[DFT (r2SCAN)] NaBa4B3N6 (Im-3m): enthalpy of formation = -1.18 eV atom⁻¹
[r2SCAN shifted to the HSE06 gap] KPuSnF6 (P3): long-wavelength refractive index = 1.63, high-frequency dielectric constant = 2.65, real refractive index (589 nm) = 1.64, static electronic birefringence = 0.002, birefringence at 589 nm = 0.002, Abbe's number = 58
[DFT (r2SCAN)] Ti3MoIr2 (Cmmm): number of 3d electrons per titanium atom in filled states = 2.8, band center ε_3d − EF of occupied Ti states = -2.62 eV, number of 4d electrons per molybdenum atom in filled states = 5.5, band center ε_4d − EF of occupied Mo states = -2.09 eV, number of 5d electrons per iridium atom in filled states = 7.9, band center ε_5d − EF of occupied Ir states = -3.86 eV
[r2SCAN+rVV10] Sr2AuBi2 (C2/m): optical dielectric constant (real part, 633 nm) = 9.3, imaginary part of the dielectric function at 633 nm = 16
[hybrid DFT (HSE06)] Sr2CaPbTe4 (P2/m): calculated smallest valence-to-conduction band gap at the same k-point = 2.808 eV
[DFT (r2SCAN)] CaPd2Ag3 (P6/mmm): electronic density of states at the Fermi level N(EF) = 0.28 per eV per atom
[r2SCAN+rVV10] NH4(H2O2)F (Pnma): enthalpy of formation = -0.81 eV atom⁻¹
[r2SCAN+rVV10] CsMnVCl6 (P312), (11-20) facet, 12.6 Å thick film: magnetic moment = 0.78 μ_B/atom